First-principles data

tetragonal BrCa<sub>2</sub>FeO<sub>3</sub> (space group P4/nmm), ultrathin sheet, 1 layer
functional: r2SCAN+D3(BJ)
remark: not the ground state
cleavage energy: 0.32 J m-2

BaSr2CaSb2O (space group I4mm)
functional: HSE06 with spin–orbit coupling
undoped thermopower at 600 K with ∇T along a: -149 uV/K
undoped thermopower at 900 K with ∇T along a: -152 uV/K
intrinsic c-axis thermopower at 600 K: -1088 uV/K
intrinsic c-axis thermopower at 900 K: -692 uV/K

GaIn<sub>5</sub>Mg<sub>4</sub>, (001) slab, about 14 Å thick (on the ordered crystal's own axes)
functional: HISS
remark: doubtful
DOS near E<sub>F</sub> (about ±0.2 eV): 0.310 states/eV per atom

orthorhombic Ag<sub>2</sub>GeO<sub>5</sub>Ti (space group Cmc2<sub>1</sub>)
functional: r2SCAN shifted to the HSE06 gap
calculated blueshift of the absorption onset from the bandgap: 0.43 eV
energy at which direct absorption first reaches 10 per micrometre: 3.93 eV
α<sub>direct</sub> at λ = 589 nm: 0.00 per μm
ideal solar cell efficiency η (thickness L = 0.5 μm, direct absorption): 8.3 %